Compound & Symmetry & Case & Theory & Result \\
\hline
In4HgTe3 & P2/c & (110) surface, 11.1 Å film & BEEF-vdW & N(E) within ~0.2 eV of E$_{F}$ 0.292 states/eV per atom \\
Ag$_{5}$F$_{12}$Ni$_{2}$ & C2/m, monoclinic & - & r2SCAN+U & average Ag Bader charge 1.09 e; average Ni Bader charge 1.48 e; average F Bader charge -0.70 e \\